Simulation summary

KCaAl2F9 (C2221) / HSE / bulk modulus in HSE06: 40 GPa / shear modulus in HSE06: 32 GPa / Young's modulus in HSE06: 76 GPa
Sr₂AgAs (R3̄m), on the lattice of Sr2AgP / HSE / calculated smallest direct gap: 1.001 eV
RbNaTl2Br8 (I-4) / r2SCAN+rVV10 / field gradient Vzz (Rb): 0.145 ×10²¹ V/m² / field gradient's asymmetry (Rb): 0.00 / quadrupole coupling size (Rb): 0.470 MHz / highest NQR line (Rb): 0.235 MHz / field gradient Vzz (Na): 0.22 ×10²¹ V/m² / field gradient's asymmetry (Na): 0.00
Y2Zr2O5Se2 (I4/mmm) / r²SCAN / elastic constant (C11): 226 GPa / elastic constant (C12): 66.3 GPa / elastic constant (C13): 85.8 GPa / elastic constant (C33): 171 GPa / elastic constant (C44): 34.1 GPa / elastic constant (C66): 84.3 GPa